Simulation summary

DFT-LDA gives L12 TiPd3 a unit-cell volume of 56.30 Å³, a number of formula units Z of 1 and a volume per atom of 14.08 Å³.

PET-OMAD-S (machine-learned potential) gives rhombohedral Sn3Si4C2Ge5 (No. 160) a unit-cell volume (hexagonal axes) of 861.6 Å³, a number of formula units Z of 3 and a volume per atom of 20.51 Å³.

r2SCAN meta-GGA predicts that Y2HfZrSb2 (Immm) has a unit-cell volume (12 atoms) of 302.7 Å³.

r2SCAN meta-GGA predicts that cubic Cs2AgTlF6 (No. 225) has a unit-cell volume (40 atoms) of 768.3 Å³.

HSE06 hybrid DFT predicts that tetragonal Ag3BiS4 (No. 121) has a unit-cell volume (16 atoms) of 405.4 Å³ and a volume per atom of 25.34 Å³.

DFT (PBE) predicts that Gd2CdS4 (Fd-3m) has a unit-cell volume (Z = 8) of 1477 Å³.

r2SCAN+rVV10 gives orthorhombic La4P3S (No. 65) a unit-cell volume of 432.6 Å³ and a number of atoms in the cell of 16.

r2SCAN meta-GGA gives tetragonal La4Cu6O4Se5 (No. 139) a unit-cell volume (38 atoms) of 677.2 Å³.

r2SCAN meta-GGA gives orthorhombic Cd4Te3Se (No. 25) a unit-cell volume of 268.4 Å³ and a number of formula units Z of 1.

r2SCAN+D3(BJ) predicts that monoclinic C6H2F4O2 (No. 14) has a unit-cell volume (28 atoms) of 290.3 Å³ and a volume per atom of 10.37 Å³.

DFT (PBE) predicts that tetragonal Pt6SbAs (No. 107) has a unit-cell volume (16 atoms) of 268.6 Å³.

optB88-vdW predicts that berthierite (FeSb2S4) has a unit-cell volume of 569.8 Å³ and a number of formula units Z of 4.

r2SCAN+rVV10 gives monoclinic Ag4AuSbTe4 (No. 9) a unit-cell volume (Z = 4) of 1064 Å³.

r2SCAN meta-GGA predicts that rhombohedral Mg2Zn3S3Se2 (No. 160) has a unit-cell volume (hexagonal axes) of 662.6 Å³ and a number of formula units Z of 3.

r2SCAN meta-GGA gives NiAl3 (Pnma) a unit-cell volume of 228.0 Å³, a number of formula units Z of 4 and a volume per atom of 14.25 Å³.

r2SCAN meta-GGA predicts that triclinic NiCu7Zn4 (No. 2) has a unit-cell volume (12 atoms) of 143.9 Å³ and a volume per atom of 11.99 Å³.